Calculated properties

ZrTiN in C2/m, No. 12 | r2SCAN | E_above_hull 61 meV/atom | cohesive energy 6.41 eV atom⁻¹ | DOS(EF) 0.69 per eV per atom | bare linear specific-heat coefficient γb 4.86 mJ/(mol K²) | calculated density 5.89 g/cm³
Sr2Pd3PtAs4 in P-4m2, No. 115 | r2SCAN | E_above_hull 60 meV/atom | cohesive energy 4.13 eV atom⁻¹ | DOS(EF) 0.48 per eV per atom | bare linear specific-heat coefficient γb 11.4 mJ/(mol K²) | calculated density 8.21 g/cm³ | formation energy per atom including spin-orbit coupling -0.816 eV atom⁻¹
Sc2Cr4Si5 in Ibam, No. 72 | r2SCAN | E_above_hull 3 meV/atom | cohesive energy 4.60 eV atom⁻¹ | DOS(EF) 0.51 per eV per atom | bare linear specific-heat coefficient γb 13.2 mJ/(mol K²) | calculated density 4.81 g/cm³
Heusler ErPd2In | r2SCAN | E_above_hull 0.0 meV/atom | DOS(EF) 0.46 per eV per atom | bare linear specific-heat coefficient γb 4.32 mJ/(mol K²) | calculated density 10.95 g/cm³
CaYCu3 in Cmcm, No. 63 | r2SCAN | E_above_hull 30 meV/atom | cohesive energy 3.74 eV atom⁻¹ | DOS(EF) 0.63 per eV per atom | bare linear specific-heat coefficient γb 7.50 mJ/(mol K²) | calculated density 5.20 g/cm³
V2W3Cr in Cmmm, No. 65 | r2SCAN | E_above_hull 56 meV/atom | cohesive energy 6.14 eV atom⁻¹ | DOS(EF) 0.46 per eV per atom | bare linear specific-heat coefficient γb 6.48 mJ/(mol K²) | calculated density 13.8 g/cm³ | formation energy per atom including spin-orbit coupling -0.007 eV atom⁻¹
ordered CoAs0.25P0.75 in Pm, No. 6 | r2SCAN | E_above_hull 43 meV/atom | cohesive energy 4.40 eV atom⁻¹ | DOS(EF) 0.30 per eV per atom | bare linear specific-heat coefficient γb 1.44 mJ/(mol K²) | calculated density 7.10 g/cm³
VMn3Ni12 in P4/mmm, No. 123 | r2SCAN | E_above_hull 6 meV/atom | cohesive energy 4.59 eV atom⁻¹ | DOS(EF) 0.55 per eV per atom | bare linear specific-heat coefficient γb 20.8 mJ/(mol K²) | calculated density 8.60 g/cm³
Sc5Pd4Si6 in Immm | r2SCAN | E_above_hull 0.0 meV/atom | cohesive energy 5.30 eV atom⁻¹ | DOS(EF) 0.30 per eV per atom | bare linear specific-heat coefficient γb 10.5 mJ/(mol K²) | calculated density 5.46 g/cm³
Y5Bi3 in Pnma, No. 62 | r2SCAN+rVV10 | E_above_hull 0.0 meV/atom | cohesive energy 4.56 eV atom⁻¹ | DOS(EF) 0.43 per eV per atom | bare linear specific-heat coefficient γb 8.16 mJ/(mol K²) | calculated density 7.60 g/cm³ | formation energy per atom including spin-orbit coupling -0.863 eV atom⁻¹
ZrNbGeC in P-3m1, No. 164 | r2SCAN | E_above_hull 53 meV/atom | cohesive energy 6.65 eV atom⁻¹ | DOS(EF) 0.36 per eV per atom | bare linear specific-heat coefficient γb 3.40 mJ/(mol K²) | calculated density 7.23 g/cm³
HfBeSi in P63/mmc, No. 194 | r2SCAN | E_above_hull 0.0 meV/atom | cohesive energy 5.63 eV atom⁻¹ | DOS(EF) 0.12 per eV per atom | bare linear specific-heat coefficient γb 0.84 mJ/(mol K²) | calculated density 8.52 g/cm³ | formation energy per atom including spin-orbit coupling -0.684 eV atom⁻¹